trigonal AlGeTe in #164; r²SCAN+D4; unit-cell volume (6 atoms) 169.4 Å³
sodalite-type Sr4Al6O12Te; r2SCAN meta-GGA; conventional cell volume (46 atoms) 828.9 Å³; volume per atom 18.02 Å³
monoclinic MgSiSb2 in #8; DFT-LDA; cell volume V (Z = 4) 475.5 Å³
Pd2SiGe2 in R3m; PET-OMat-S (machine-learned potential); conventional cell volume (hexagonal axes, Z = 6) 636.5 Å³